First-principles data

At the r²SCAN level, Cs2AgGaC6 [Amm2] shows a volume of the conventional unit cell of 455.4 Å³ and a number of atoms in the cell of 20.
At the HSE06+D3 level, SiTe [Cmc21] shows a volume of the conventional unit cell of 211.6 Å³, a number of formula units Z of 4 and a volume per atom of 26.45 Å³.
According to r²SCAN, Rb2(H3PO4)(SeO4) [Pc] has a volume of the conventional unit cell of 438.3 Å³, a number of formula units Z of 2 and a volume per atom of 14.61 Å³.
At the HSE12 level, BaMn2Si2 [I4/mmm] (remark: doubtful: it relaxed to a cell whose proportions differ from the given one's by over 8%) shows a volume of the conventional unit cell of 218.7 Å³, a number of formula units Z of 2 and a volume per atom of 21.87 Å³.
According to r2SCAN+U+rVV10, CrO(OH) [Cmc21] has a volume of the conventional unit cell of 140.8 Å³ and a number of formula units Z of 4.
At the r²SCAN level, WReC [P63mc] shows a volume of the conventional unit cell of 71.88 Å³, a number of formula units Z of 2 and a volume per atom of 11.98 Å³.
According to rev-vdW-DF2, HfTiZr2Se8 [C2] has a volume of the conventional unit cell (24 atoms) of 580.3 Å³ and a volume per atom of 24.18 Å³.
According to optB86b-vdW, PbS [P4/ncc] has a volume of the conventional unit cell (Z = 20) of 1065 Å³ and a volume per atom of 26.62 Å³.